Calculated properties

At the HSE06 with spin-orbit coupling level, GaSiTe (space group R3̄m, No. 166) shows an excess of the least direct gap over the band gap by HSE06 with spin-orbit coupling of 0.33 eV and a narrowing of HSE06's band gap by spin-orbit coupling of 0.09 eV.